scheelite-type europium(III) vanadate, at 600 K by r²SCAN -> frequency ω at which the normalized cumulative κ_L reaches 50% 64 cm⁻¹, frequency ω at which the normalized cumulative κ_L reaches 90% 263 cm⁻¹
La3GaO6 (space group Cmc21), at 600 K by r²SCAN -> frequency ω at which the normalized cumulative κ_L reaches 50% 46 cm⁻¹, frequency ω at which the normalized cumulative κ_L reaches 90% 142 cm⁻¹